First-principles data

We ran DFT (PBEsol) on Hf4ZnSnO2 (space group P-6m2, No. 187) and found that its density of electronic states g(E) within roughly 0.2 eV on either side of the Fermi level is 0.594 states/eV per atom, its arithmetic mean of the Voigt and Reuss shear moduli is 49.75 GPa, its E_Hill is 133.9 GPa, its stiffness matrix element C11 is 201.9 GPa, its stiffness matrix element C12 is 83.66 GPa and its stiffness matrix element C13 is 134.0 GPa. When KNd(SO4)2·H2O (space group P21/c) is calculated with DFT (r2SCAN) (remark: 4f levels left out), the band gap pressure coefficient is 136 meV/GPa, the calculated hydrostatic deformation potential of the gap (dE_g/dlnV) is -4.49 eV, the calculated derivative of the smallest direct gap with respect to ln V is -4.51 eV and the bulk modulus is 33.0 GPa. When layered hexagonal MgMoN2 is calculated with BSE on r2SCAN, the N K-edge linear dichroism is 3.56 Mb and the Bethe-Salpeter exciton binding energy E_b of the first N 1s absorption peak is 0.1 eV. When TlMnF6 (space group P-1, No. 2) is calculated with r2SCAN+U, the Neel temperature is 4.9 K, the mean-field estimate of the ordering temperature is 7.4 K, the Weiss temperature is -6.5 K, the spin-wave bandwidth is 1.3 meV, the maximum magnon velocity v_max is 0.54 km/s and the minimum spin-wave velocity is 0.15 km/s. When Sr2Pt3ZnAs4 (space group P-4m2, No. 115) is calculated with DFT (r2SCAN), the ΔE_f is -0.8 eV/atom. When Au2PdIn (space group F-43m, No. 216) is calculated with DFT (r2SCAN), the imaginary part of the dielectric constant due to interband transitions at 0.5 eV is 24, the imaginary part of the dielectric constant due to interband transitions at 0.75 eV is 6.2, the imaginary part of the dielectric constant due to interband transitions at 1 eV is 2.2, the imaginary part of the dielectric constant due to interband transitions at 1.25 eV is 1.1, the imaginary part of the dielectric constant due to interband transitions at 1.5 eV is 0.71 and the imaginary part of the dielectric constant due to interband transitions at 2 eV is 2.5. We ran HSE06 + SOC on mobile electrons in IrBr3 (iridium(III) bromide) (space group C2/m, No. 12) and found that its S (900 K, doping 1e+18 cm⁻³) is -817 μV/K, its S (900 K, doping 1e+19 cm⁻³) is -619 μV/K, its S (900 K, doping 1e+20 cm⁻³) is -421 μV/K and its S (900 K, doping 1e+21 cm⁻³) is -226 μV/K. We ran DFT (r2SCAN) on Ti2Cr4Ge3C3 (space group C2/c, No. 15) and found that its Fermi-level DOS projected onto Ti 3d orbitals (per eV per Ti atom) is 0.76, its Fermi-level DOS projected onto Cr 3d orbitals (per eV per Cr atom) is 1.06, its Fermi-level DOS projected onto Ge 4s orbitals (per eV per Ge atom) is 0.018, its Fermi-level DOS projected onto Ge 4p orbitals (per eV per Ge atom) is 0.24 and its Fermi-level DOS projected onto C 2p orbitals (per eV per C atom) is 0.072.